| Compound | Space group | Method | Volume of the conventional unit cell [Å³] | Number of atoms in the cell |
|---|---|---|---|---|
| BeZnSi2As4 | I-4 | SCAN0 | 316.5 | 16 |